Crystal	Symmetry	Method	C$_p$(300 K) from r2SCAN [J/(mol K)]
sinoite (Si$_2$ON$_2$)	-	r2SCAN, quasi-harmonic to first order, at constant pressure, with the electrons' part, if any	68.0
Ca4LuO(BO3)3	Cm	r2SCAN, quasi-harmonic to first order, at constant pressure, with the electrons' part, if any	311
Y2MoO6	P212121	r2SCAN, quasi-harmonic to first order, at constant pressure, with the electrons' part, if any	173.7
Ca4Bi3	I-43d	r2SCAN+rVV10, quasi-harmonic to first order, at constant pressure, with the electrons' part, if any	177.1